DFT results

| Formula | Space group | Functional | Remark | Net moment [μB/atom] |
|---|---|---|---|---|
| TlPO3 | P-421c | r2SCAN+rVV10 | - | 0.00 |
| Ag$_2$TaNbO$_6$ | P2$_1$/c, #14 | r2SCAN meta-GGA | - | 0.00 |
| Na$_3$OsO$_5$ | P3$_1$21, #152 | r2SCAN meta-GGA | - | 0.00 |
| YbAg$_8$ | I4/mmm, #139 | r2SCAN meta-GGA | - | 0.00 |
| Ta$_2$WB$_2$ | Cmmm, #65 | DFT (PBE) | - | 0.00 |
| WOSCl6 | P1 | rev-vdW-DF2 | - | 0.00 |
| PaP2 | C2/m | r2SCAN meta-GGA | - | 0.00 |
| NiAs-type VTe | P6$_3$/mmc, #194 | r2SCAN+rVV10 | - | 0.00 |
| CaLuRh2In2 | P21/m | r2SCAN meta-GGA | - | 0.00 |
| LiCoPdF6 | P-31c | r2SCAN meta-GGA | - | 0.22 |
| Mo$_2$AlB | P6$_3$/mmc, #194 | DFT (PBEsol) | - | 0.00 |
| YSbTe | P4/nmm, #129 | rev-vdW-DF2 | - | 0.00 |
| FrAlSiO$_4$ | F-43m, #216 | HSE06 hybrid DFT | - | 0.00 |
| Cs$_2$VBr$_6$ | I4/mmm, #139 | r2SCAN+U+rVV10 | the magnetic order is undecided | 0.11 |
| Pd$_2$Ga | I4/mmm, #139 | r2SCAN meta-GGA | - | 0.00 |
| Cs3Ba6Ge2Cl7 | P-31m | r2SCAN meta-GGA | - | 0.00 |
| SnSiO4 | Cmmm | r2SCAN meta-GGA | - | 0.00 |
| ThRu | Pm-3m, #221 | DFT-LDA | - | 0.00 |
| KAu | Cmcm | r2SCAN+rVV10 | - | 0.00 |
| PdOs$_2$O$_6$ | P4$_2$/mnm, #136 | DFT (PBEsol) | - | 0.00 |
| Ti(SeO$_3$)$_2$ | P-3, #147 | r2SCAN+rVV10 | - | 0.00 |
| SrBC3N3 | No. 167 | r2SCAN meta-GGA | - | 0.00 |
| Cu$_2$ZnSiO$_4$ | C222, #21 | HSE06 hybrid DFT | - | 0.00 |
| Ir$_2$Al$_3$ | P-3m1, #164 | r2SCAN meta-GGA | - | 0.00 |